DFT results

compound & symmetry & theory & result \\
\hline
La$_{10}$Si$_{17}$ & Imm2 & r2SCAN meta-GGA & unit cell volume 1259 Å³; number of atoms in the cell 54 \\
pyrochlore Lu$_2$Ge$_2$O$_7$ & - & DFT (PBEsol) & volume of the conventional unit cell (Z = 8) 949.3 Å³ \\
GaSeCl & Pmmn & r2SCAN+D3(BJ) & unit cell volume (6 atoms) 133.5 Å³; volume per atom 22.25 Å³ \\
Cs$_2$Ge$_2$O$_3$ & I2$_1$3 & r2SCAN meta-GGA & conventional cell volume 638.7 Å³; number of formula units Z 4 \\
Sr2Bi2O5 & Pnma & r2SCAN+rVV10 & unit-cell volume (36 atoms) 667.1 Å³ \\
LaAgSb & I4$_1$md & DFT (PBEsol) & unit-cell volume (12 atoms) 319.2 Å³; volume per atom 26.60 Å³ \\
Sn$_4$SbAs$_2$ & I$\bar{4}$2m & r2SCAN+rVV10 & volume of the unit cell (Z = 2) 416.5 Å³ \\
Ti$_8$Pb$_3$Ge & Imm2 & MACE-MPA-0 (machine-learned potential) & unit-cell volume (Z = 2) 438.1 Å³ \\
Zr2BN & Cmcm & r2SCAN meta-GGA & cell volume V 206.1 Å³; number of atoms in the cell 16 \\
Cd$_2$BeO$_3$ & P2$_1$ & r2SCAN meta-GGA & cell volume V 401.4 Å³; number of formula units Z 6 \\
Ta$_3$V & Pm$\bar{3}$n & r2SCAN meta-GGA & unit cell volume (8 atoms) 139.1 Å³ \\
NiPd$_3$In$_4$ & Im$\bar{3}$m & PET-OMAD-S (machine-learned potential) & cell volume (16 atoms) 266.5 Å³ \\